Simulation summary

r²SCAN run on TiWN2 (No. 194) finished: calculated density = 11.01 g/cc, cohesive energy (E_coh) = 6.53 eV/atom, electronic density of states at the Fermi level N(E_F) = 0.51 per eV per atom
r2SCAN+rVV10 with HSE06 band edges run on stannite Cu2CdGeTe4(001) covered by monoclinic As2Te3(201) finished: valence band offset E_v(As2Te3) − E_v(Cu2CdGeTe4) = -0.44 eV, conduction band offset E_c(As2Te3) − E_c(Cu2CdGeTe4) = -0.30 eV
r²SCAN run on ZrCu4Ga (No. 216) finished: V_zz at the Zr nucleus = 0.00 ×10²¹ V/m², V_zz at the Cu nucleus = -5.80 ×10²¹ V/m², η_Q(Cu) = 0.00, absolute value of eQV_zz/h at the copper nucleus = 30.9 MHz, highest zero-field quadrupole resonance frequency of the Cu nuclei = 15.4 MHz, V_zz at the Ga nucleus = 0.00 ×10²¹ V/m²
HSE06+SOC run on Ba3SrSb2O9 (No. 2), p-type transport (remark: The holes are so heavy that they may hop rather than move in bands, which the calculation assumes) finished: 900 K Seebeck coefficient when doped to 1e+18 carriers per cubic centimeter = 827 uV/K, 900 K Seebeck coefficient when doped to 1e+19 carriers per cubic centimeter = 629 uV/K, 900 K Seebeck coefficient when doped to 1e+20 carriers per cubic centimeter = 431 uV/K, 900 K Seebeck coefficient when doped to 1e+21 carriers per cubic centimeter = 234 uV/K
PBEsol+DMFT run on CuP2MoSe6 (C2/c) finished: max. long-lived d moment (PM state) = 2.699 Bohr magnetons, largest instantaneous d-shell magnetic moment = 2.971 Bohr magnetons
r²SCAN run on TiRuIrAl (No. 216) finished: Tr(ε_∞)/3 = 31.07
r²SCAN run on NiAs-type AuSn, silicon dissolved at low concentration (remark: it replaces Sn; with a chemical potential of -0.26 eV for the replaced atom) finished: solution energy E_sol (elemental solute reference) = 0.65 eV
r²SCAN run on ordered LiLuPdSn0.5Si0.5 (No. 160), in the unit cell of Li2Lu2Pd2SiGe finished: K_0 = 128 GPa
r²SCAN run on Rb2MgH2F2 (No. 139) finished: m_h* (ab plane) = 1.1 mₑ
r²SCAN run on Pd4Au5 (No. 12) finished: calculated density = 15.95 g/cc, energy above the convex hull of competing phases = -1 meV per atom, cohesive energy (E_coh) = 3.83 eV/atom, electronic density of states at the Fermi level N(E_F) = 0.30 per eV per atom
optPBE-vdW run on SrMgIn2 (No. 225) finished: polycrystalline longitudinal sound velocity = 2.958 km/s, transverse elastic wave velocity in the polycrystal = 1.348 km/s, Debye temperature Θ_D from the average sound velocity = 148.2 K
HSE06+SOC run on cubic SrHfO3, electron transport finished: 900 K Seebeck coefficient when doped to 1e+18 carriers per cubic centimeter = -643 uV/K, 900 K Seebeck coefficient when doped to 1e+19 carriers per cubic centimeter = -446 uV/K, 900 K Seebeck coefficient when doped to 1e+20 carriers per cubic centimeter = -256 uV/K, 900 K Seebeck coefficient when doped to 1e+21 carriers per cubic centimeter = -108 uV/K
HSE run on scheelite-type EuMoO4(001), 11.5 Å thick layer finished: magnetic moment = 1.2 μB per atom
r²SCAN run on CaYIrGe2 (No. 12) finished: average volume per atom = 21 A^3/atom
r²SCAN run on In5GaN3As3 (No. 156), at 20 GPa finished: cell length a = 3.388 Å, c-axis lattice parameter = 17.90 Å, calculated density = 8.496 g/cc, mean nearest-neighbor separation = 2.401 Å, shortest N–neighbor distance in the first coordination shell = 2.258 Å, longest N–X distance (X = first-shell neighbor) = 2.334 Å
r2SCAN+rVV10 run on Ba2Pd4BiSb3 (P-4m2) finished: Bi 6p orbital occupancy per atom = 3.4, occupied Bi 6p band centre relative to E_F = -3.19 eV, Sb 5s orbital occupancy per atom = 1.7, occupied Sb 5s band centre relative to E_F = -9.55 eV, Sb 5p orbital occupancy per atom = 3.8, occupied Sb 5p band centre relative to E_F = -3.01 eV